Calculated properties

Q: What does r2SCAN give for Hf2Zn3Al in Fmmm?
A: The principal EFG component Vzz at the Al site is 2.16 ×10²¹ V/m², the asymmetry parameter of the electric field gradient at Al is 0.00, the magnitude of the Al quadrupole coupling constant is 7.67 MHz and the highest zero-field quadrupole resonance frequency of the Al nuclei is 2.30 MHz.

Q: What does r2SCAN give for Zr2FeGe in P21/m?
A: The principal EFG component Vzz at the Fe site is 5.16 ×10²¹ V/m², the asymmetry parameter of the electric field gradient at Fe is 0.09, the principal EFG component Vzz at the Ge site is 5.91 ×10²¹ V/m², the asymmetry parameter of the electric field gradient at Ge is 0.28, the magnitude of the Ge quadrupole coupling constant is 28.0 MHz and the highest zero-field quadrupole resonance frequency of the Ge nuclei is 4.64 MHz.

Q: What does r2SCAN give for Rh3Zn2Ge in P-3m1?
A: The principal EFG component Vzz at the Zn site is 0.02 ×10²¹ V/m², the principal EFG component Vzz at the Ge site is 0.79 ×10²¹ V/m², the asymmetry parameter of the electric field gradient at Ge is 0.00, the magnitude of the Ge quadrupole coupling constant is 3.76 MHz and the highest zero-field quadrupole resonance frequency of the Ge nuclei is 0.627 MHz.

Task: estimate the r2SCAN result for Y2MnRh3Ge4 in P-4m2.
Answer: principal EFG component Vzz at the Y site 2.99 ×10²¹ V/m², asymmetry parameter of the electric field gradient at Y 0.26, principal EFG component Vzz at the Mn site 1.21 ×10²¹ V/m², asymmetry parameter of the electric field gradient at Mn 0.65, magnitude of the Mn quadrupole coupling constant 9.63 MHz and highest zero-field quadrupole resonance frequency of the Mn nuclei 2.70 MHz